GGA-PBE predicts that Ca2ZrHfO6 (space group R3m) has a unit cell volume (hexagonal axes, 30 atoms) of 427.3 Å³ and a volume per atom of 14.24 Å³.

GGA-PBEsol gives La₂Rh₂Ga (space group Cmce) a unit cell volume (20 atoms) of 424.0 Å³ and a volume per atom of 21.20 Å³.

r²SCAN gives La3Rh2Pt (space group C2/c) a unit cell volume of 580.3 Å³, a number of atoms in the cell of 24 and a volume per atom of 24.18 Å³.

SCAN predicts that rocksalt ZrC (space group Fm-3m) has a unit cell volume of 103.7 Å³, a number of atoms in the cell of 8 and a volume per atom of 12.97 Å³.

r2SCAN+rVV10 gives Pu2Br4Cl (space group R-3m) a unit cell volume (hexagonal axes, 21 atoms) of 662.6 Å³.

r²SCAN gives Nb₄WSi₃ (space group I4/mcm) a unit cell volume of 500.2 Å³ and a number of atoms in the cell of 32.

EAM (force field) gives PtCu₈ (space group I4/mmm) a unit cell volume (18 atoms) of 210.1 Å³.

PET-OMat-S (machine-learned potential) gives Ir₂CdAl (space group Cmmm) a unit cell volume (Z = 2) of 123.3 Å³.